Computed values

r2SCAN+rVV10 run on Ti2Sc3K3O10 (No. 63) finished: net moment per formula unit = 0.00 μB
GGA-PBE run on Pd2B2O (No. 139) finished: net moment per formula unit = 0.00 μB
r2SCAN+rVV10 run on LiBaH3 (Pm-3m) finished: net moment per formula unit = 0.00 μB
r²SCAN run on BaLaMgRuO6 (I-4) finished: net moment per formula unit = 0.00 μB
r²SCAN run on TiBaP2 (No. 63) finished: net moment per formula unit = 0.00 μB
r²SCAN run on K2HfB2O6 (No. 11) finished: net moment per formula unit = 0.00 μB
HSE run on Sn2FeCd2MgO8 (No. 17) finished: net moment per formula unit = 0.00 μB
r²SCAN run on CoLa3Sb4Te2 (No. 129) (remark: the magnetic order is undecided) finished: net moment per formula unit = 1.31 μB